r²SCAN gives Sr3Ni2As4 [C2/m, monoclinic] a mean Sr Bader volume of 19.0 Å3, a mean Ni Bader volume of 18.3 Å3 and a mean As Bader volume of 27.4 Å3.
r²SCAN gives Ca2Pt2Ge3 [Cmcm, orthorhombic] a mean Ca Bader volume of 13.2 Å3, a mean Pt Bader volume of 23.2 Å3 and a mean Ge Bader volume of 21.2 Å3.
r2SCAN+rVV10 gives K3TlIn2Br6 [C2/m, monoclinic] a mean K Bader volume of 21.8 Å3, a mean Tl Bader volume of 33.3 Å3, a mean In Bader volume of 32.4 Å3 and a mean Br Bader volume of 43.6 Å3.
r2SCAN+U predicts that Bi2NiCoO6 [P2_1/c, monoclinic] has a mean Bi Bader volume of 15.4 Å3, a mean Ni Bader volume of 8.4 Å3, a mean Co Bader volume of 7.1 Å3 and a mean O Bader volume of 11.1 Å3.
r²SCAN gives SrPtAs [I4_1md, tetragonal] a mean Sr Bader volume of 18.1 Å3, a mean Pt Bader volume of 27.3 Å3 and a mean As Bader volume of 24.1 Å3.
r2SCAN+rVV10 predicts that KMnSbSe3 [P2_1/m, monoclinic] has a mean K Bader volume of 21.5 Å3, a mean Mn Bader volume of 14.4 Å3, a mean Sb Bader volume of 23.4 Å3 and a mean Se Bader volume of 36.5 Å3.
r²SCAN predicts that AgSO4 [Pnma, orthorhombic] has a mean Ag Bader volume of 15.7 Å3, a mean S Bader volume of 3.6 Å3 and a mean O Bader volume of 15.0 Å3.
r2SCAN+rVV10 predicts that PbPdPaSe3 [P2_1/m, monoclinic] has a mean Pb Bader volume of 26.2 Å3, a mean Pd Bader volume of 18.2 Å3, a mean Pa Bader volume of 20.9 Å3 and a mean Se Bader volume of 30.4 Å3.
r²SCAN gives Ag6SeSF2 [P1, triclinic] a mean Ag Bader volume of 19.1 Å3, a mean Se Bader volume of 25.0 Å3, a mean S Bader volume of 20.7 Å3 and a mean F Bader volume of 13.5 Å3.
r²SCAN gives Ca3Pt7Si2 [R-3m, rhombohedral] a mean Ca Bader volume of 13.3 Å3, a mean Pt Bader volume of 22.6 Å3 and a mean Si Bader volume of 8.8 Å3.
r2SCAN+rVV10 predicts that C7H7NO3S [P-1, triclinic] has a mean C Bader volume of 10.3 Å3, a mean H Bader volume of 5.6 Å3, a mean O Bader volume of 16.1 Å3, a mean N Bader volume of 6.8 Å3 and a mean S Bader volume of 16.6 Å3.
r²SCAN predicts that Sc6AsSe2S3 [C2/m, monoclinic] has a mean Sc Bader volume of 11.0 Å3, a mean As Bader volume of 29.1 Å3, a mean Se Bader volume of 28.7 Å3 and a mean S Bader volume of 25.2 Å3.
r²SCAN gives Sr2IrPd3Sn4 [P-4m2, tetragonal] a mean Sr Bader volume of 19.3 Å3, a mean Ir Bader volume of 26.3 Å3, a mean Pd Bader volume of 23.8 Å3 and a mean Sn Bader volume of 23.2 Å3.
r2SCAN+rVV10 predicts that SbSe6IF6 [P2/c, monoclinic] has a mean Sb Bader volume of 8.2 Å3, a mean Se Bader volume of 27.7 Å3, a mean I Bader volume of 38.7 Å3 and a mean F Bader volume of 16.3 Å3.
r2SCAN+rVV10 predicts that SnP2O3Cl8 [P-1, triclinic] has a mean Sn Bader volume of 11.3 Å3, a mean P Bader volume of 4.4 Å3, a mean O Bader volume of 15.6 Å3 and a mean Cl Bader volume of 31.8 Å3.
r²SCAN gives Cu3Au2Ge [Cmmm] a mean Cu Bader volume of 11.4 Å3, a mean Au Bader volume of 18.3 Å3 and a mean Ge Bader volume of 15.4 Å3.
r²SCAN gives CuPt-ordered Ga2AsP [R3m, rhombohedral] a mean Ga Bader volume of 15.7 Å3, a mean As Bader volume of 27.9 Å3 and a mean P Bader volume of 26.6 Å3.
r2SCAN+rVV10 gives LiTl2SrI5 [Cmc21] a mean Li Bader volume of 4.1 Å3, a mean Tl Bader volume of 33.1 Å3, a mean Sr Bader volume of 20.3 Å3 and a mean I Bader volume of 50.9 Å3.
r²SCAN gives Zr2NbPt [P4/mmm] a mean Zr Bader volume of 15.0 Å3, a mean Nb Bader volume of 20.1 Å3 and a mean Pt Bader volume of 25.9 Å3.
r²SCAN gives Au3Zn5 [C2/m, monoclinic] a mean Au Bader volume of 21.2 Å3 and a mean Zn Bader volume of 12.6 Å3.
r2SCAN+U gives LaFeTeO6 [P-31c, trigonal] a mean La Bader volume of 19.3 Å3, a mean Fe Bader volume of 7.6 Å3, a mean Te Bader volume of 8.4 Å3 and a mean O Bader volume of 14.5 Å3.
r2SCAN+rVV10 gives C12H12NaO12Yb [C2221] a mean Na Bader volume of 8.6 Å3, a mean Yb Bader volume of 11.7 Å3, a mean H Bader volume of 3.9 Å3, a mean C Bader volume of 8.3 Å3 and a mean O Bader volume of 16.3 Å3.
r2SCAN+U+rVV10 predicts that ZrTiI6 [C2/m, monoclinic] has a mean Zr Bader volume of 14.2 Å3, a mean Ti Bader volume of 12.7 Å3 and a mean I Bader volume of 46.3 Å3.
r²SCAN gives Sr2RhAgC [P4/mmm, tetragonal] a mean Sr Bader volume of 19.6 Å3, a mean Rh Bader volume of 28.0 Å3, a mean Ag Bader volume of 35.0 Å3 and a mean C Bader volume of 14.9 Å3.
r2SCAN+rVV10 gives C9H14N2O2S2 [P-1, triclinic] a mean C Bader volume of 8.1 Å3, a mean H Bader volume of 6.3 Å3, a mean O Bader volume of 15.7 Å3, a mean N Bader volume of 10.6 Å3 and a mean S Bader volume of 32.2 Å3.
r2SCAN+rVV10 gives adamantane (C10H16) [P-42_1c, tetragonal] a mean C Bader volume of 7.7 Å3 and a mean H Bader volume of 6.6 Å3.
r2SCAN+U predicts that Ba2TaMoO6 [Fm-3m, cubic] has a mean Ba Bader volume of 21.5 Å3, a mean Ta Bader volume of 8.9 Å3, a mean Mo Bader volume of 11.8 Å3 and a mean O Bader volume of 12.6 Å3.
r2SCAN+rVV10 gives C7H13Cl2N3OPt [P-1, triclinic] a mean N Bader volume of 11.7 Å3, a mean H Bader volume of 4.6 Å3, a mean Pt Bader volume of 22.2 Å3, a mean C Bader volume of 9.7 Å3, a mean O Bader volume of 19.1 Å3 and a mean Cl Bader volume of 32.4 Å3.
r²SCAN gives Rh3Pt [Pm-3m, cubic] a mean Rh Bader volume of 13.6 Å3 and a mean Pt Bader volume of 15.7 Å3.
r²SCAN predicts that RhInGa3 [P1] has a mean Rh Bader volume of 19.4 Å3, a mean In Bader volume of 22.8 Å3 and a mean Ga Bader volume of 18.2 Å3.
r²SCAN gives Pd6Ag2Ge [P-62m, hexagonal] a mean Pd Bader volume of 16.1 Å3, a mean Ag Bader volume of 15.5 Å3 and a mean Ge Bader volume of 11.8 Å3.
r2SCAN+rVV10 predicts that Rb2SnS3 [C2/m, monoclinic] has a mean Rb Bader volume of 29.5 Å3, a mean Sn Bader volume of 18.9 Å3 and a mean S Bader volume of 38.6 Å3.